First-principles data

formula & symmetry & functional & resistivity times mean free path along worst axis [×10⁻¹⁶ Ω m²] \\
\hline
strontium ruthenium rhodium arsenide (SrRuRhAs₂) & I4̄m2 & r2SCAN & 36.5 \\
SrIrSiN & P4/nmm & r2SCAN & 217 \\